Compound; Space group; System; Theory; Result
beta-Ga2O3; C2/m; Al on Ga's site next to Zn on Ga's site; HSE06; "binding energy of the complex (Al_Ga× + Zn_Ga• ⇌ (Al_Ga-Zn_Ga)•, positive = bound) 0.03 eV; binding energy of the complex (Al_Ga× + Zn_Ga× ⇌ (Al_Ga-Zn_Ga)×, positive = bound) 0.01 eV; binding energy of the complex (Al_Ga× + Zn_Ga′ ⇌ (Al_Ga-Zn_Ga)′, positive = bound) 0.03 eV"
(NH4)2Zn(H2P2O7)2·2H2O; P-1; -; r²SCAN+rVV10; "single-crystal elastic constant C44 12.8 GPa; single-crystal elastic constant C55 10.4 GPa; single-crystal elastic constant C66 12.6 GPa; single-crystal elastic constant C14 0.3 GPa; single-crystal elastic constant C15 3.6 GPa; single-crystal elastic constant C16 12.7 GPa"
BaGeSi3O9; P-6c2; at 600 K; r2SCAN; "median free path ℓ of the phonons that carry heat 4.9 nm; median vg of heat-carrying phonons 2.9 km s⁻¹; median lifetime of heat-carrying phonons 2.1 ps"
Ni4B3; P21/c; (101) surface, no spin; r2SCAN; surface formation energy 2.25 J m⁻²